r2SCAN + spin-orbit coupling predicts that BaTi4O9 (barium tetratitanate) in Pmmn has a spin-orbit-induced spin splitting in the valence band of 0.00 meV, an α (VB spin splitting) of 0.00 eV Å, a SOC-induced conduction-band spin splitting of 0.00 meV and a CB spin-splitting coefficient α of 0.00 eV Å.
PET-OMAD-S (machine-learned potential) predicts that Ti2Ir2BiSb in P-4m2 has a stiffness matrix element C44 of 42.28 GPa, a polycrystalline Poisson's ratio ν (Hill average) of 0.374, a polycrystalline longitudinal elastic wave velocity vl of 4.341 km/s, a polycrystalline transverse sound velocity of 1.946 km/s and a Debye temperature from elastic constants of 242.5 K.
r2SCAN+rVV10 predicts that Ag4GeTe3 in Cc has a hull distance of 88 meV atom⁻¹, a cohesive energy per atom of 3.02 eV per atom, a ρ_calc of 7.16 g cm⁻³ and a ΔHf (incl. SOC) of 0.016 eV per atom.
r2SCAN gives a random alloy of La0.476Nd0.524AlO3 in Pm-3m an average nearest-neighbor distance d(La–O) of 2.68 Å and an average nearest-neighbor distance d(Nd–O) of 2.66 Å.
r2SCAN+rVV10 predicts that the (10-1) surface of SnH4 (stannane) in C2/c has a surface ionization energy of 7.45 eV.
r2SCAN predicts that BeMg3STe3 in R3m has a volume of 27.8 Å3/atom.
r2SCAN+rVV10 predicts that GeO (germanium monoxide) in Pmn21 has an average Ge vibrational frequency ωav of 184 1/cm and an average O vibrational frequency ωav of 402 1/cm.
r2SCAN gives LaAu2GaSi in P4/nmm a volume-specific absorption cross-section σ_abs/V of a small sphere in H₂O (400–700 nm) of 17 μm²/μm³ and a volume-specific absorption cross-section σ_abs/V of a small sphere in H₂O (700–1350 nm) of 8.1 μm²/μm³.
HSE06 gives Y3BO6 (yttrium oxyborate) in Cmc21 a theoretical bandgap of 6.09 eV.
r2SCAN+rVV10 with HSE06 band edges gives rhombohedral InSe(0001) on a c-BN(110) substrate a VBM of InSe relative to BN of 2.07 eV and a CBM of InSe relative to BN of -2.60 eV.
r2SCAN+rVV10 predicts that rhombohedral AlF3(10-14) covered by hexagonal LaCu2(10-10) has a shortest nearest-neighbor distance across the interface of 2.04 Å and an interface dipole potential of -2.42 eV.
optPBE-vdW gives Mo2Ge3 in I4/mmm a mean density of states in a window of roughly ±0.2 eV centred on EF of 0.646 states/eV per atom.